Within r2SCAN+rVV10, tetragonal AsSe$_2$SiZr$_2$ (P$\bar{4}$m2, no. 115) is found to have a unscreened plasma energy of free electrons of 4.00 eV, a least unscreened plasma energy over polarisations of 1.64 eV, a lowest plasmon of 19.37 eV, a sunlight absorbed by an opaque piece of 53 %, a daylight through a 10 nm film of 30 % and a width of hyperbolic range of 0.07 eV. monoclinic Al$_2$Ca$_2$Cu$_3$ (C2/m, no. 12) was studied in DFT (r2SCAN), where its unscreened plasma energy of free electrons equals 4.55 eV, its least unscreened plasma energy over polarisations equals 2.76 eV, its lowest plasmon equals 12.02 eV, its plasmonic quality −ε1/ε2 at 633 nm equals 0.64, its sunlight absorbed by an opaque piece equals 37 % and its daylight through a 10 nm film equals 38 %. Within DFT (r2SCAN), tetragonal Ge$_2$LaMgRh (I$\bar{4}$m2, no. 119) is found to have a unscreened plasma energy of free electrons of 3.33 eV, a least unscreened plasma energy over polarisations of 3.17 eV, a lowest plasmon of 14.85 eV, a sunlight absorbed by an opaque piece of 49 %, a daylight through a 10 nm film of 28 % and a width of hyperbolic range of 0.00 eV. rhombohedral Pt$_8$SnSr$_3$ (R3m, no. 160) was studied in DFT (r2SCAN), where its unscreened plasma energy of free electrons equals 3.51 eV, its least unscreened plasma energy over polarisations equals 3.26 eV, its lowest plasmon equals 22.09 eV, its sunlight absorbed by an opaque piece equals 42 %, its daylight through a 10 nm film equals 21 % and its width of hyperbolic range equals 0.00 eV.